DFT results

Crystal	Symmetry	Case	Theory	Remark	Result
monoclinic ordered Cd0.5Zn0.5Te	Cm, monoclinic	fluorine dopant on a tellurium site, 2a (0.05, 0, 0.7)	HSE06	-	transition level above valence band (+1/-1) 1.19 eV; transition level below conduction band (+1/-1) 0.65 eV
orthorhombic Bi2Se2S	Pnma, orthorhombic	selenium antisite on the bismuth site, 4c site (0.34, 0.25, 0.96)	HSE06	-	transition level above valence band (+1/-1) 1.00 eV; transition level below conduction band (+1/-1) 0.54 eV
3C-silicon carbide	F-43m, cubic	platinum interstitial	DD-RSH-CAM	further charges may be stable	transition level above valence band (+2/+1) 0.99 eV; transition level below conduction band (+2/+1) 1.46 eV; transition level above valence band (+1/0) 1.36 eV; transition level below conduction band (+1/0) 1.09 eV
orthorhombic Cd3TeS2	Fdd2, orthorhombic	tellurium vacancy	r2SCAN+rVV10 with HSE06 band edges	further charges may be stable	transition level above valence band (+2/0) 0.86 eV; transition level below conduction band (+2/0) 0.81 eV
tetragonal ZnGa2SiAs4	I-42m, tetragonal	oxygen dopant on an arsenic site	r2SCAN with HSE06 band edges	further charges may be stable	transition level above valence band (+1/-1) 0.79 eV; transition level below conduction band (+1/-1) 0.89 eV
CuBeGaSe3	Cm	V on Cu's site	HSE06	-	transition level above valence band (+1/0) 1.44 eV; transition level below conduction band (+1/0) 0.35 eV
a-Zr16.67Si16.67O66.67	-	hafnium dopant on a zirconium site, average over sites	HSE06	this method failed its lab check; a learned potential made the glass	transition level above valence band (+1/0) 0.67 eV; transition level below conduction band (+1/0) 4.90 eV
post-aragonite barium carbonate	-	hydrogen interstitial	HSE06	-	transition level above valence band (+1/-1) 3.52 eV; transition level below conduction band (+1/-1) 2.96 eV